First-principles data

[DFT-r2SCAN] Ac2PuH8 (space group Immm): unit-cell volume (22 atoms) = 278.1 Å³
[DFT-r2SCAN] Nb6VW5 (space group Immm): unit-cell volume = 401.8 Å³, number of formula units Z = 2
[DFT-PBEsol] MgZnO2 (space group #8): unit-cell volume = 189.1 Å³, number of formula units Z = 4, volume per atom = 11.82 Å³
[DFT-r2SCAN] SrHg4O5 (space group I4/m): unit-cell volume = 300.6 Å³, number of atoms in the cell = 20